When iron monoboride (FeB) in Cmcm (uniaxial [010] strain of +1%) is calculated with LDA, the orbital magnetic moment of the most magnetic element is 0.042 μB.